DFT results

BaGa2PaBr8 (P2/m)
functional: r2SCAN+rVV10
magnetic moment per atom: 0.08 μB per atom

BaBiSe2F (P4/nmm, tetragonal), hole carriers
functional: r2SCAN + spin-orbit coupling
remark: The undoped crystal's own electrons and holes change the coefficient by 10 μV/K or more up to 10¹⁹ per cm³ at 600 K and up to 10²⁰ at 900 K, and the second set's often at heavier doping and lower temperature too. Those values, of which some even have their sign reversed, hang on the gap, and on giving electrons and holes the same relaxation time. r2SCAN usually makes a gap too narrow. HSE06 gives these bands a gap of 0.54 eV
highest power factor normalised by the relaxation time at 300 K: 10 ×10¹⁰ W/(m K² s)
highest power factor normalised by the relaxation time at 600 K: 20 ×10¹⁰ W/(m K² s)
highest power factor normalised by the relaxation time at 900 K: 30 ×10¹⁰ W/(m K² s)

SrLaAgTe2S (Cmcm), holes
functional: HSE06 + spin-orbit coupling
Seebeck coefficient α for a doping density of 1e+18/cm³ at 600 K: 540 μV K⁻¹
Seebeck coefficient α for a doping density of 1e+19/cm³ at 600 K: 346 μV K⁻¹
Seebeck coefficient α for a doping density of 1e+20/cm³ at 600 K: 177 μV K⁻¹
Seebeck coefficient α for a doping density of 1e+21/cm³ at 600 K: 62 μV K⁻¹

LiGaPaBr6 (P-31c, trigonal)
functional: r2SCAN+rVV10
energy above hull (E_hull): 43 meV/atom
cohesion energy: 3.70 eV atom⁻¹
density: 4.57 g/cm³
formation energy with SOC: -1.427 eV atom⁻¹

GeSe2 (Pa-3, cubic)
functional: DFT-HSE06
calculated band gap: 0.00 eV
observed: GeSe2 (amorphous): optical gap 2.25 eV

Ac3AlVS7 (P6_3, hexagonal)
functional: DFT-r2SCAN
⟨μ_spin(V)⟩ including induced moments: 2.84 Bohr magnetons

SiGe(110) (F-43m) with a NbAs(103) (I4_1md) overlayer
functional: r2SCAN+rVV10
remark: this method failed a lab check: work of separation
ideal work of separation (W_sep): 1.59 J/m²

CaLaIr2Ga (Imm2, orthorhombic)
functional: DFT-r2SCAN
unsigned quadrupole coupling constant (QCC) of La: 63.9 MHz
highest nuclear quadrupole resonance frequency of lanthanum: 13.4 MHz
Ga-site V_zz: 13.6 ×10²¹ V/m²
asymmetry parameter of the electric field gradient at Ga: 0.40
unsigned quadrupole coupling constant (QCC) of Ga: 56.4 MHz
highest nuclear quadrupole resonance frequency of gallium: 28.9 MHz

Pb3ZrTi2O9 (Pmm2, orthorhombic)
functional: DFT-r2SCAN
electron effective mass m_n* (density of states): 3.6 m_e
N_c at 300 K: 1.7e+20 cm⁻³
energy separation to the next conduction band: 0.45 eV
hole effective mass m_h*: 0.59 m_e
density of states effective mass of holes: 0.83 m_e
300 K effective density of valence-band states N_V: 1.9e+19 cm⁻³

(10-1) Y6GaTe5 surface (C2/m, monoclinic), terminated by Y over Y4GaTe5
functional: r2SCAN+rVV10
change in distance of the outermost Y atoms from the slab midplane on relaxation: -0.50 Å

Sr4Ca3Pd2 (C2/m, monoclinic)
functional: DFT-r2SCAN
average volume per atom: 38.4 Å³ per atom

MnIr2Ga2 (P-3m1)
functional: DFT-r2SCAN
average volume per atom: 15.7 Å³ per atom